Calculated properties

Al1 Cu1 S1 Se1 in Cc, T = 600 K
functional: DFT-r2SCAN
median MFP of heat-carrying phonons: 71 nm
median speed of heat-carrying phonons: 2.6 km s⁻¹
median heat-carrier lifetime: 24 ps

Ga2 Se2 Sr1 Te2 in Cccm, T = 600 K
functional: r2SCAN+rVV10
median MFP of heat-carrying phonons: 8.8 nm
median speed of heat-carrying phonons: 1.7 km s⁻¹
median heat-carrier lifetime: 4.9 ps

4H-SiC in P63mc, at 600 K
functional: DFT-r2SCAN
median MFP of heat-carrying phonons: 140 nm
median speed of heat-carrying phonons: 7.0 km s⁻¹
median heat-carrier lifetime: 17 ps

MnCrGeO6 in P42nm, at 600 K
functional: r2SCAN+U
median MFP of heat-carrying phonons: 22 nm
median speed of heat-carrying phonons: 4.6 km s⁻¹
median heat-carrier lifetime: 4.2 ps

permingeatite (Cu3SbSe4), T = 300 K
functional: DFT-r2SCAN
median MFP of heat-carrying phonons: 73 nm
median speed of heat-carrying phonons: 2.0 km s⁻¹
median heat-carrier lifetime: 38 ps

O6 Pt1 Sr1 Te1 in P312, T = 300 K
functional: DFT-r2SCAN
median MFP of heat-carrying phonons: 37 nm
median speed of heat-carrying phonons: 2.6 km s⁻¹
median heat-carrier lifetime: 15 ps

As1 Gd2 O8 V1 in I-4m2, T = 300 K
functional: DFT-r2SCAN
median MFP of heat-carrying phonons: 46 nm
median speed of heat-carrying phonons: 3.0 km s⁻¹
median heat-carrier lifetime: 13 ps

CrTeSe4 in C2/m, at 600 K
functional: r2SCAN+rVV10
median MFP of heat-carrying phonons: 24 nm
median speed of heat-carrying phonons: 2.3 km s⁻¹
median heat-carrier lifetime: 8.8 ps

alpha-hafnium nitride bromide, T = 300 K
functional: r2SCAN+rVV10
median MFP of heat-carrying phonons: 20 nm
median speed of heat-carrying phonons: 2.4 km s⁻¹
median heat-carrier lifetime: 11 ps

In1 Sb1 Te2 in R3m, T = 300 K
functional: r2SCAN+rVV10
median MFP of heat-carrying phonons: 4.6 nm
median speed of heat-carrying phonons: 1.3 km s⁻¹
median heat-carrier lifetime: 4.2 ps

Cl2 Nb1 S2 in C2/m, T = 300 K
functional: r2SCAN+rVV10
median MFP of heat-carrying phonons: 51 nm
median speed of heat-carrying phonons: 3.0 km s⁻¹
median heat-carrier lifetime: 15 ps

MnPS4 in C2/m, at 300 K
functional: r2SCAN+rVV10
median MFP of heat-carrying phonons: 51 nm
median speed of heat-carrying phonons: 3.9 km s⁻¹
median heat-carrier lifetime: 11 ps